[r2SCAN+U+rVV10] Cs2RbMnCl6 [I4/mmm]: other spins edge below the valence band top = 0.73 eV, other spins edge above the conduction band bottom = 2.57 eV
[HSE06+SOC] Au3SbS3 [R3c], electrons: Seebeck coefficient at 900 K (doping 1e+18 per cm³) = -672 μV/K, Seebeck coefficient at 900 K (doping 1e+19 per cm³) = -474 μV/K, Seebeck coefficient at 900 K (doping 1e+20 per cm³) = -278 μV/K, Seebeck coefficient at 900 K (doping 1e+21 per cm³) = -105 μV/K
[r2SCAN with HSE06 band edges] AgLa3SiSe7 [P63], nitrogen on the selenium site (N_Se), Wyckoff position 6c at (0.11, 0.59, 0.72), growth conditions giving the defect its lowest formation energy (remark: further charges may be stable): formation energy with Fermi level in mid gap = 2.30 eV
[DFT (r2SCAN)] NpAlLaO6 [P-31c]: sizes of spin moments (with spin-orbit coupling, Np) = 0.94 μB, net spin moment (with spin-orbit coupling) = 0.94 μB per formula unit
[Eliashberg theory (on r2SCAN's linear response, with PBEsol's spin-orbit correction)] In5HgZrLu [P4/mmm], spin-orbit: if heavy: superconducting temperature by isotropic Eliashberg theory in r2SCAN, with any correction for spin-orbit coupling = 1.0 K, superconducting temperature by anisotropic Eliashberg theory in r2SCAN, with any correction for spin-orbit coupling = 1.0 K, electron-phonon coupling λ in r2SCAN, with any correction for spin-orbit coupling = 0.53, logarithmic mean energy of the phonons that couple in r2SCAN, with any correction for spin-orbit coupling = 9.8 meV, Sommerfeld coefficient γ in r2SCAN, with any correction for spin-orbit coupling = 12.60 mJ/(mol K²), London penetration depth without defects in r2SCAN, with any correction for spin-orbit coupling = 48 nm
[DFT (r2SCAN)] ordered CuTe0.75S0.25 [Pmn21]: states at the Fermi level = 0.69 per eV per atom
[DFT (r2SCAN)] Ru6MnTi5 [Immm]: mean Bader basin volume (Ti) = 9.1 Å³, mean Bader basin volume (Mn) = 11.0 Å³, mean Bader basin volume (Ru) = 19.2 Å³
[DFT (r2SCAN)] Ru16Ca7SiO48 [Cm]: density = 4.94 g/cm³, energy above competing phases = 56 meV/atom, cohesive energy = 5.18 eV/atom
[hybrid DFT (HSE06)] Ho2O2S [P-3m1], (10-10) surface, ending in half a plane of S over HoO, from the bulk band edges (remark: 4f levels left out): surface ionization energy = 6.68 eV
[DFT (r2SCAN)] InZnIrNi [F-43m]: sizes of spin moments (with spin-orbit coupling, Ni) = 0.19 μB, net spin moment (with spin-orbit coupling) = 0.21 μB per formula unit
[DFT (r2SCAN)] HfGa2Ba3O8 [P-3m1]: electrons per atom (filled shells, Ba 5p) = 5.9, band centre from the valence band top (filled shells, Ba 5p) = -10.83 eV, electrons per atom (filled shells, Ga 4s) = 0.5, band centre from the valence band top (filled shells, Ga 4s) = -5.47 eV, electrons per atom (filled shells, Ga 4p) = 0.8, band centre from the valence band top (filled shells, Ga 4p) = -3.10 eV
[DFT (r2SCAN)] ZrGeO4 (zirconium germanate) [I41/a], (001) surface: surface ionization energy = 7.82 eV
[DFT (r2SCAN)] Ir5Hf3B2 [P4/mbm]: elastic constant (C11) = 466 GPa, elastic constant (C12) = 176 GPa, elastic constant (C13) = 178 GPa, elastic constant (C33) = 450 GPa, elastic constant (C44) = 126 GPa, elastic constant (C66) = 166 GPa
[DFT (r2SCAN)] PbLaKF6 [P3]: volume = 15.5 Å³/atom
[r2SCAN+rVV10] C10H8Cl4N2Re [Pc]: mean Bader charge (N) = -1.33 e, mean Bader charge (H) = 0.12 e, mean Bader charge (Re) = 1.92 e, mean Bader charge (C) = 0.20 e, mean Bader charge (Cl) = -0.56 e
[DFT (LDA)] HfAgCuIn, (110) film, about 14 Å thick: work function = 4.64 eV